LaRhPdGe2 (P4/nmm) by r2SCAN => perceptual lightness L* 71, a* value 9, CIELAB yellow-blue coordinate b* 5, CIELAB chroma C* 10
orthorhombic Ca₃NiN₃ (No. 63) by AM05 (remark: doubtful: it includes the strain energy of another functional's geometry) => ΔH_f -0.77 eV/atom
triclinic YPSe₂S₂ (No. 2) by r2SCAN+rVV10 => average on-site force constant of Y 126 N/m, average on-site force constant of P 338 N/m, average on-site force constant of Se 128 N/m, average on-site force constant of S 151 N/m
rhombohedral ScNaSe₂ (No. 160), at the lattice parameters of ScAgSe₂ by r2SCAN => frequency of the lowest Γ-point optical mode (negative values denote imaginary frequencies) 82.41 cm-1, average high-frequency dielectric constant 5.802, directionally averaged long-wavelength refractive index 2.409, refractive index difference n_e − n_o -0.532